Calculated properties

formula	symmetry	functional	4p-projected electron count per As site in the occupied bands	centroid of the occupied As 4p PDOS (E_VBM = 0) [eV]	5p-projected electron count per I site in the occupied bands	centroid of the occupied I 5p PDOS (E_VBM = 0) [eV]
Ca₄SbAsI₂	P2/m, monoclinic	r²SCAN+rVV10	5.0	-1.23	5.7	-4.10